Simulation summary

Formula & Symmetry & Theory & Result \\
\hline
C$_{10}$H$_{12}$N$_4$O$_2$SZn & P-1 & r2SCAN+rVV10 & mean Bader effective charge Q$_B$ of Zn 1.26 e; mean Bader effective charge Q$_B$ of C 0.43 e; mean Bader effective charge Q$_B$ of O -1.28 e; mean Bader effective charge Q$_B$ of N -1.07 e; mean Bader effective charge Q$_B$ of H 0.13 e; mean Bader effective charge Q$_B$ of S -0.26 e \\
PbCuCo$_2$F$_8$ & Cmmm & r2SCAN+U & mean Bader effective charge Q$_B$ of Pb 1.63 e; mean Bader effective charge Q$_B$ of Cu 1.43 e; mean Bader effective charge Q$_B$ of Co 1.55 e; mean Bader effective charge Q$_B$ of F -0.77 e \\
K$_3$Na$_2$SnBi$_3$ & Ibca & r2SCAN+rVV10 & mean Bader effective charge Q$_B$ of K 0.75 e; mean Bader effective charge Q$_B$ of Na 0.78 e; mean Bader effective charge Q$_B$ of Sn 0.03 e; mean Bader effective charge Q$_B$ of Bi -1.28 e \\
NbCoCuGa & F-43m & DFT-r2SCAN & mean Bader effective charge Q$_B$ of Nb 1.06 e; mean Bader effective charge Q$_B$ of Co -0.67 e; mean Bader effective charge Q$_B$ of Cu -0.36 e; mean Bader effective charge Q$_B$ of Ga -0.03 e \\
YCuMgTe$_3$ & P2$_1$/m & r2SCAN+rVV10 & mean Bader effective charge Q$_B$ of Y 1.83 e; mean Bader effective charge Q$_B$ of Cu 0.07 e; mean Bader effective charge Q$_B$ of Mg 1.65 e; mean Bader effective charge Q$_B$ of Te -1.18 e \\
Mg$_2$Au$_8$Al & Immm & DFT-r2SCAN & mean Bader effective charge Q$_B$ of Mg 1.65 e; mean Bader effective charge Q$_B$ of Au -0.67 e; mean Bader effective charge Q$_B$ of Al 2.05 e \\
LiUTiS4 & Imma & DFT-r2SCAN & mean Bader effective charge Q$_B$ of Li 0.90 e; mean Bader effective charge Q$_B$ of U 2.09 e; mean Bader effective charge Q$_B$ of Ti 1.75 e; mean Bader effective charge Q$_B$ of S -1.18 e \\
Cr$_2$RhIr$_5$ & Amm2 & DFT-r2SCAN & mean Bader effective charge Q$_B$ of Cr 1.10 e; mean Bader effective charge Q$_B$ of Rh -0.16 e; mean Bader effective charge Q$_B$ of Ir -0.41 e \\
Co$_3$Ir & Pmmm & DFT-r2SCAN & mean Bader effective charge Q$_B$ of Co 0.23 e; mean Bader effective charge Q$_B$ of Ir -0.68 e \\
La$_2$Rh$_2$Au$_3$ & C2/m & DFT-r2SCAN & mean Bader effective charge Q$_B$ of La 1.49 e; mean Bader effective charge Q$_B$ of Rh -0.79 e; mean Bader effective charge Q$_B$ of Au -0.47 e \\
PbV(OH)2F3 & P-1 & r2SCAN+U+rVV10 & mean Bader effective charge Q$_B$ of Pb 1.57 e; mean Bader effective charge Q$_B$ of V 2.04 e; mean Bader effective charge Q$_B$ of O -1.29 e; mean Bader effective charge Q$_B$ of H 0.65 e; mean Bader effective charge Q$_B$ of F -0.78 e \\
BaLa4Si3O13 & P63 & DFT-r2SCAN & mean Bader effective charge Q$_B$ of Ba 1.61 e; mean Bader effective charge Q$_B$ of La 2.23 e; mean Bader effective charge Q$_B$ of Si 3.29 e; mean Bader effective charge Q$_B$ of O -1.57 e \\